Simulation summary

barium zinc antimonide BaZn<sub>2</sub>Sb in P4mm / SCAN+rVV10 / mean atomic volume 28 Å^3/atom
SnGe2SiTe4S4 in P2 / r²SCAN / mean atomic volume 31 Å^3/atom
lithium bismuth sulfide Li<sub>5</sub>BiS<sub>4</sub> in Immm / r2SCAN+D4 / mean atomic volume 19 Å^3/atom
Sc-Nb-Mo-Ga compound ScNbMoGa in P4mm, +1% equibiaxial strain in (110) / LDA / mean atomic volume 17 Å^3/atom
Pd-Zn-Al compound Pd<sub>3</sub>Zn<sub>2</sub>Al in Cmmm / HSE / mean atomic volume 14 Å^3/atom
strontium cobalt phosphide SrCo<sub>3</sub>P<sub>2</sub> in C2/m / r²SCAN / mean atomic volume 15 Å^3/atom
Ti-Cu-Al compound TiCuAl<sub>4</sub> in Cmmm / HSE / mean atomic volume 18 Å^3/atom
CsBe<sub>4</sub>B<sub>3</sub>O<sub>9</sub> in Pnma / r²SCAN / mean atomic volume 11 Å^3/atom